Computed values

- MnGa2Se2S2 [C2]: r2SCAN shifted to the HSE06 gap direct-transition absorption onset at α = 1 × 10⁴ cm⁻¹ 3.18 eV, theoretical energy difference ΔE (absorption onset minus band gap) 0.06 eV, direct-transition absorption onset at α = 10 × 10⁴ cm⁻¹ 3.57 eV, direct absorption coefficient at 589 nm 0.00 per μm, limiting efficiency of a 0.5-micrometre-thick solar cell based on the direct absorption spectrum 2.9 %